Compound, Space group, Functional, Formation energy [eV per atom], experiment
cubic UBi (uranium monobismuthide), No. 221, r2SCAN+rVV10, -0.25, UBi (Fm-3m): formation enthalpy -73.6 kJ/mol (298 K)
tetragonal K2RbOBr, No. 123, GAM, -1.21, -
ThPtBi, F-43m, r2SCAN+rVV10, -0.92, -
hexagonal V2W3N5, No. 187, DFT (PBEsol), -0.78, -
tetragonal CaPbF4, No. 123, r2SCAN meta-GGA, -3.38, -
orthorhombic InCrO3, No. 62, r2SCAN+rVV10, -2.18, -
hexagonal ErPtIn, No. 189, r2SCAN meta-GGA, -1.14, -
C7NBrF4, Pna21, r2SCAN+rVV10, -0.44, -